Calculated properties

Ti5Ga (Cmmm) by r2SCAN+SOC -> atomic volume 16.6 A^3/atom
FeSi2 (P4/mmm) by rev-vdW-DF2 -> lowest zone-centre optic mode frequency (negative when imaginary) 220.4 cm^-1
Na5NiO4 (Pbca) by r2SCAN+U -> maximum magnetic moment on an individual atom 1.90 Bohr magnetons, saturation magnetisation μ_0M_s 0.00 T, energy change from FM to the most stable non-FM ordering -3 meV per magnetic atom
Na3Cu2IrO6 (C2/m) by DFT (r2SCAN) -> d_NN(Ir–O) 2.02 angstrom, d_NN(Cu–O) 2.06 angstrom, d_NN(Na–O) 2.34 angstrom
Ba4Fe3V(SO4)8 (P-1) by r2SCAN+U -> formation enthalpy -2.11 eV per atom
V3S2 (I4/mmm) by optB88-vdW -> N(E) within ~0.2 eV of E_F 0.694 states/eV per atom
ZrIn (P4/mmm) by DFT (r2SCAN) -> real part of the dielectric constant at a wavelength of 633 nm 3.0, optical dielectric constant (imaginary part, 633 nm) 17
Cs2LiCrH6 (P-3m1) by hybrid DFT (HSE06) -> calculated E_g 4.79 eV
TiN by vdW-DF3-opt2 -> net spin moment 0.00 μ_B/atom
PtTa2Se6 (C2/m), free-standing 2D crystal, 2 layers thick by r2SCAN+D3(BJ) (remark: doubtful) -> work function 5.12 eV
BaPa2S6 (P-31m) by r2SCAN+rVV10 shifted to the HSE06 gap -> n(0) 2.38, high-frequency relative permittivity 5.66, refractive index n (λ = 589 nm) 2.57, zero-frequency electronic birefringence Δn(0) 0.197, double refraction for 589 nm light 0.271, Abbe number (ν_d) 7.9
BiIn2S4 (P4/nnc) by r2SCAN+rVV10 -> Bi-projected mean phonon frequency 75 cm^-1, In-projected mean phonon frequency 122 cm^-1, S-projected mean phonon frequency 233 cm^-1
UPdSn (10-10) surface (P63/mmc), 8.5 Å slab by PBEsol+SOC (remark: doubtful: the cells may be in different spin or electronic states, so their differences needn't come from the stated change) -> net spin moment 0.83 μ_B/atom
Co2AuTe4 (Fd-3m) by DFT (r2SCAN) -> η of the EFG at Te 0.00
protoenstatite (MgSiO3), holes by r2SCAN + spin-orbit coupling -> Seebeck coefficient at 300 K and a carrier concentration of 1e+18 cm⁻³ 698 μV K⁻¹, Seebeck coefficient at 300 K and a carrier concentration of 1e+19 cm⁻³ 500 μV K⁻¹, Seebeck coefficient at 300 K and a carrier concentration of 1e+20 cm⁻³ 304 μV K⁻¹, Seebeck coefficient at 300 K and a carrier concentration of 1e+21 cm⁻³ 122 μV K⁻¹
RbV2Br6 (C2/m) by DFT (r2SCAN) -> Curie point temperature 69 K, magnetic transition temperature from mean-field theory (MFT) 159 K, θ_CW 159 K
BaPdCl6 (C2/c) by r2SCAN+rVV10 -> energy above the convex hull 0.0 meV/atom, atomisation energy per atom 3.36 eV per atom, theoretical density 3.57 g/cm³
Ta2O3(SeO4)2 (R-3m) by hybrid DFT (HSE06) -> high-frequency relative permittivity 3.57, n 1.89, linear birefringence 0.121, reflectance R (hν < E_g) 0.095, high-frequency polarizability α_∞ 23.4 Å³ per formula unit
ordered Na0.4K0.6Br (C2/m) by DFT (PBEsol) -> lowest zone-centre optic mode frequency (negative when imaginary) 42.59 cm^-1, mean clamped-ion dielectric constant 2.749, directionally averaged long-wavelength refractive index 1.658
La2FeCuC (P4/mmm) by DFT (r2SCAN) -> optical absorption per unit volume of a small spherical particle in water between 400 and 700 nm 19 μm²/μm³, optical absorption per unit volume of a small spherical particle in water between 700 and 1350 nm 7.0 μm²/μm³
antifluorite Li2O, +2.4% biaxial strain parallel to (110), zero out-of-plane strain by HSE06+BSE -> binding energy of the lowest zero-momentum exciton 0.923 eV, first bright exciton energy E_X 5.835 eV, n(589 nm) with excitonic effects 1.822; vs lab value: unstrained Li2O (Fm-3m): refractive index = 1.644 (at 589.3 nm, 293 K)
K2SrCdF6 (P21/c) by r2SCAN + spin-orbit coupling -> magnitude of the valence-band spin splitting 0.00 meV, valence-band spin-splitting coefficient α 0.00 eV Å, energy separation of the spin-split conduction bands 0.00 meV, spin-splitting parameter α of the conduction band 0.00 eV Å
CaSc2Au3 (P4/mmm) by DFT (r2SCAN) -> product of resistivity and electron mean free path along the least favourable axis 22.4 ×10⁻¹⁶ Ω m²
Ba3ZnRu2O9 (P-3m1) by DFT (r2SCAN) -> formation enthalpy -2.12 eV per atom
KTlO2 (R-3m), holes by HSE06 + spin-orbit coupling -> (PF/τ)_max (300 K) 47 ×10¹⁰ W/(m K² s), (PF/τ)_max (600 K) 68 ×10¹⁰ W/(m K² s), (PF/τ)_max (900 K) 71 ×10¹⁰ W/(m K² s)
C18H12F2O6 (P21/c) by r2SCAN+rVV10 -> m_h* along b 1.5 m₀
ZrCoCuZn (F-43m) by MACE-MPA-0 (machine-learned potential) -> formation enthalpy -0.17 eV per atom
Fe3Al/SiO2 by r2SCAN with HSE06 band edges (remark: a learned potential made the glass; doubtful) -> Schottky barrier height for holes 5.304 eV
CH7N7O4 (Pc) by r2SCAN+D4 (remark: doubtful) -> m_h* (harmonic average over directions) 4.739 m₀
NbSeSH (R3m), 1 + 1 superlattice by SevenNet-0+D3(BJ) (machine-learned potential) -> atomic volume 17.0 A^3/atom
K2CoSi3O8 (P1) by r2SCAN+U -> m_e* (DOS) 0.31 m₀, electron effective density of states (Nc) at 300 K 4.3e+18 cm^-3, separation between the lowest conduction band and the next one of the same spin 2.96 eV, energy separation to the opposite-spin conduction band minimum 0.11 eV, hole effective mass 47 m₀, hole density-of-states effective mass 14 m₀
TaPd8 (I4/mmm) by OFR2 -> formation enthalpy -0.34 eV per atom